DFT results

When TlCuTiSe3 (space group P21/m) is calculated with r²SCAN, the Vzz(Tl) is 8.79 ×10²¹ V/m², the quadrupole asymmetry parameter for thallium is 0.51, the Vzz(Cu) is 1.45 ×10²¹ V/m², the quadrupole asymmetry parameter for copper is 0.05, the magnitude of e²qQ/h at the Cu site is 7.71 MHz and the highest-frequency Cu NQR line is 3.86 MHz.
We ran r2SCAN+rVV10 on single-layer Bi2Te3 contacted by As(0001) and found that its unrelaxed work of separation W_sep is 0.258 J m⁻², its equilibrium interlayer distance deq is 3.33 angstrom, its WF of the contact is 4.480 eV and its vacuum level shift on adding the 2D layer is -0.052 eV.
We ran r2SCAN+rVV10 on the 151Eu Mössbauer spectrum of BaSr2Eu2Cl10 (space group I4/mmm) and found that its isomeric shift of Eu referred to EuF3 is -14.9 mm/s, its signed quadrupole coupling constant (QCC) of Eu is 1.11 mm/s, its Vzz(Eu) is 0.88 ×10²¹ V/m² and its quadrupole asymmetry parameter for europium is 0.00.
When EuGe2-type BaSi2 is calculated with MS1, the D(E) averaged from about 0.2 eV below to about 0.2 eV above EF is 0.216 states/eV per atom and the average band velocity magnitude at EF is 5.559 10⁵ m/s.